First-principles data

α-Bi2O3 [P21/c], Zr on Bi's site, site 4e at 0.46 0.54 0.72 by DFT-HSE06 (remark: further charges may be stable) → transition level above valence band (+1/-1) 2.78 eV, transition level below conduction band (+1/-1) 0.59 eV
MgAl2O4 (magnesium aluminate) [#63], Mg on the Al site (MgAl) by DD-RSH-CAM (remark: further charges may be stable) → transition level above valence band (0/-1) 1.98 eV, transition level below conduction band (0/-1) 7.11 eV
L-Mg2NF, S-for-F substitution (SF) by r2SCAN with HSE06 band edges (remark: further charges may be stable) → transition level above valence band (0/-1) 1.41 eV, transition level below conduction band (0/-1) 2.19 eV
Nd(IO3)3 [P21/c], Cl on O's site, site 4e at 0.33 0.59 0.88 by r2SCAN with HSE06 band edges (remark: further charges may be stable; 4f levels left out) → transition level above valence band (+1/-1) 2.55 eV, transition level below conduction band (+1/-1) 2.36 eV
Ga4TiO8 [#12], H interstitial (H_i) by r2SCAN with HSE06 band edges (remark: further charges may be stable) → transition level above valence band (+1/0) 3.50 eV, transition level below conduction band (+1/0) 0.76 eV
HfSiO4 [I41/amd], vacancy of O next to a vacancy of Si by DFT-HSE06 (remark: v_O–v_Si(+2) can rearrange into a lower defect; the host may rearrange around v_O–v_Si(+2); the host may rearrange around v_O–v_Si(+1); v_O–v_Si can rearrange into a lower defect) → transition level above valence band (+2/+1) 1.42 eV, transition level below conduction band (+2/+1) 5.82 eV
MgGeSb2 [I-42d], Mg on Ge's site by r2SCAN+rVV10 with HSE06 band edges (remark: further charges may be stable) → transition level above valence band (-1/-2) 0.22 eV, transition level below conduction band (-1/-2) 0.77 eV
Sc3GaTe6 [Cmc21], Ga on Te's site, site 4a at 0 0.46 0.8 by r2SCAN+rVV10 with HSE06 band edges (remark: further charges may be stable) → transition level above valence band (+3/+1) 0.15 eV, transition level below conduction band (+3/+1) 0.90 eV, transition level above valence band (+1/0) 0.78 eV, transition level below conduction band (+1/0) 0.27 eV, transition level above valence band (0/-1) 0.84 eV, transition level below conduction band (0/-1) 0.21 eV
La2GeI2 [#166], Zr-for-La substitution (ZrLa) by r2SCAN+rVV10 with HSE06 band edges → transition level above valence band (+1/0) 0.69 eV, transition level below conduction band (+1/0) 0.02 eV
ScTiSbO6 [P-31c], Sc vacancy by r2SCAN with HSE06 band edges (remark: further charges may be stable) → transition level above valence band (+3/+2) 0.61 eV, transition level below conduction band (+3/+2) 3.82 eV, transition level above valence band (+2/+1) 1.03 eV, transition level below conduction band (+2/+1) 3.41 eV, transition level above valence band (+1/-3) 1.24 eV, transition level below conduction band (+1/-3) 3.20 eV
Zn3BeSe4 [#215], H interstitial (H_i) by r2SCAN with HSE06 band edges → transition level above valence band (+1/-1) 1.51 eV, transition level below conduction band (+1/-1) 1.48 eV
Y6SeO12 [#148], Y-site vacancy (VY) by r2SCAN with HSE06 band edges → transition level above valence band (+3/+2) 0.76 eV, transition level below conduction band (+3/+2) 3.15 eV, transition level above valence band (+2/+1) 1.10 eV, transition level below conduction band (+2/+1) 2.81 eV, transition level above valence band (+1/0) 1.52 eV, transition level below conduction band (+1/0) 2.40 eV